First-principles data

CoNaN [No. 129] by r2SCAN → theoretical density 3.51 g/cm3, cohesive energy 3.47 eV/atom, D(E_F) 0.52 per eV per atom
NiMoO₅P [No. 15] by r²SCAN+U → theoretical density 4.75 g/cm3, decomposition energy ΔE_d (compound minus competing phases) 10 meV per atom
Cd₄MgCa [No. 216] by PBEsol → formation energy per atom -0.2 eV/atom
BeLiP [No. 129] by PBEsol (remark: without LO-TO splitting) → highest Γ-point phonon frequency 627 1/cm